crystal & space group & functional & result \\
\hline
tetragonal Sc$_{4}$Rh$_{5}$Ga intermetallic & P4/mmm & r2SCAN meta-GGA & G-modulus 68.4 GPa; Young modulus 180 GPa; Poisson's coefficient ν 0.31; D$_{calc}$ 7.98 g/cm^3; hydrostatic bulk modulus 160 GPa; elastic anisotropy index Aᵁ 0.06 \\
rhombohedral La$_{3}$MgZn$_{8}$ intermetallic & R3m & r2SCAN meta-GGA & G-modulus 21.2 GPa; Young modulus 57.0 GPa; Poisson's coefficient ν 0.34; D$_{calc}$ 6.65 g/cm^3; hydrostatic bulk modulus 60.9 GPa; elastic anisotropy index Aᵁ 0.45 \\
rhombohedral Cd1 Hg1 S1 Se1 & R3m & r²SCAN+rVV10 & G-modulus 14 GPa; Young modulus 39 GPa \\
monoclinic Ba$_{3}$Au$_{4}$In$_{7}$ intermetallic & C2/m & r2SCAN meta-GGA & G-modulus 16.0 GPa; Young modulus 43.5 GPa; Poisson's coefficient ν 0.36; D$_{calc}$ 8.89 g/cm^3; hydrostatic bulk modulus 51.2 GPa; elastic anisotropy index Aᵁ 1.5 \\